Simulation summary

Fe4Ni (space group I4/m, No. 87) by EAM (force field) => volume of the unit cell 116.7 Å³, number of formula units Z 2
Ca2SnO4 (space group Pbam) by hybrid DFT (HSE06) => volume of the unit cell 183.1 Å³, number of formula units Z 2, volume per atom 13.08 Å³
CIn2S (space group I-42d, No. 122) by DFT-PBEsol => volume of the unit cell (Z = 4) 326.8 Å³
ZrNi2RuBe2 (space group Cmmm) by DFT (r2SCAN) => volume of the unit cell (Z = 2) 144.1 Å³
MoSe3TaTe (space group P3m1, No. 156) by PBE+D3(BJ) => volume of the unit cell 129.7 Å³, number of formula units Z 1
Mg2N3Ta (space group C2/c, No. 15) by PET-MAD-S 1.6+D3(BJ) (machine-learned potential) => volume of the unit cell (24 atoms) 291.1 Å³
YLuAu6 (space group Pmm2) by hybrid DFT (HSE06) => volume of the unit cell 156.2 Å³, number of formula units Z 1
Al4AsCdSb3Se (space group Pm, No. 6) by MACE-MPA-0 (machine-learned potential) => volume of the unit cell 567.3 Å³, number of atoms in the cell 20, volume per atom 28.36 Å³
ScHfNiIr (space group F-43m) by DFT (r2SCAN) => volume of the unit cell 263.5 Å³, number of formula units Z 4
Mo3ReS5Se3 (space group Pm) by PBE+D3(BJ) => volume of the unit cell 214.4 Å³, number of atoms in the cell 12
CoFeMnNi (space group Pmmm, No. 47) by DFT-PBE => volume of the unit cell (4 atoms) 47.63 Å³
omega-Zr by ADP (force field) => volume of the unit cell (3 atoms) 68.20 Å³, volume per atom 22.73 Å³
InNi4SbSn2 (space group Pmm2, No. 25) by r²SCAN+rVV10 => volume of the unit cell (8 atoms) 128.1 Å³
S7Sn5 (space group P-3m1, No. 164) by rev-vdW-DF2 => volume of the unit cell 280.9 Å³, number of atoms in the cell 12, volume per atom 23.41 Å³
PbIrPAs (space group P3m1) by DFT (r2SCAN) => volume of the unit cell 100.3 Å³, number of atoms in the cell 4
F11Mn2Pa (space group C2/c, No. 15) by r²SCAN+U => volume of the unit cell 773.4 Å³, number of formula units Z 4
MgZn2-type Au2K by DFT-PBE => volume of the unit cell 283.7 Å³, number of atoms in the cell 12, volume per atom 23.64 Å³
HfO4Zr (space group Cmmm, No. 65) by BLYP => volume of the unit cell 159.4 Å³, number of atoms in the cell 12
Co3Zn2Ga3 (space group C2/m) by r²SCAN+rVV10 => volume of the unit cell 194.6 Å³, number of formula units Z 2, volume per atom 12.16 Å³
CrHfN3Nb (space group C2/m, No. 12) by DFT (r2SCAN) (remark: not the ground state) => volume of the unit cell (24 atoms) 255.3 Å³
MoNbRu4 (space group P-6m2, No. 187) by r²SCAN+rVV10 => volume of the unit cell 87.58 Å³, number of formula units Z 1
AgAl3Pr (space group I4mm, No. 107) by DFT (r2SCAN) => volume of the unit cell 205.6 Å³, number of formula units Z 2
Nb6RhNi (space group Pm-3) by DFT (LDA) => volume of the unit cell (Z = 1) 129.7 Å³
C12H32Cl2MgN4O6 (space group P-1, No. 2) by r²SCAN+rVV10 => volume of the unit cell 507.3 Å³, number of formula units Z 1, volume per atom 8.900 Å³